Computed values

PBEsol run on CrFe4Rh (F-43m) (remark: doubtful) finished: aggregate compressional wave velocity VP = 6.409 km s⁻¹, polycrystalline shear wave velocity = 3.765 km s⁻¹, Debye characteristic temperature from elastic data = 550.6 K
PET-MAD-S 1.6 (machine-learned potential) run on AgInSn (F-43m) finished: aggregate compressional wave velocity VP = 3.136 km s⁻¹, polycrystalline shear wave velocity = 1.208 km s⁻¹, Debye characteristic temperature from elastic data = 140.2 K
PBEsol run on Ga3AlBAs5 (Imm2) finished: aggregate compressional wave velocity VP = 5.360 km s⁻¹, polycrystalline shear wave velocity = 3.106 km s⁻¹, Debye characteristic temperature from elastic data = 373.3 K
MACE-MPA-0 (machine-learned potential) run on RbKNaP (F-43m) finished: aggregate compressional wave velocity VP = 3.203 km s⁻¹, polycrystalline shear wave velocity = 1.198 km s⁻¹, Debye characteristic temperature from elastic data = 133.0 K
HSE06 run on Ta8Co3Si (P422) finished: aggregate compressional wave velocity VP = 4.950 km s⁻¹, polycrystalline shear wave velocity = 2.511 km s⁻¹, Debye characteristic temperature from elastic data = 336.1 K
PBEsol run on AuInSn (Pmn21) finished: aggregate compressional wave velocity VP = 2.992 km s⁻¹, polycrystalline shear wave velocity = 1.330 km s⁻¹, Debye characteristic temperature from elastic data = 155.1 K
PBEsol run on MnCoPtAu (Pmmm) (remark: not the ground state) finished: aggregate compressional wave velocity VP = 4.509 km s⁻¹, polycrystalline shear wave velocity = 2.397 km s⁻¹, Debye characteristic temperature from elastic data = 331.8 K
PBEsol run on Zn4As2IBr (I-4) finished: aggregate compressional wave velocity VP = 3.570 km s⁻¹, polycrystalline shear wave velocity = 1.835 km s⁻¹, Debye characteristic temperature from elastic data = 207.8 K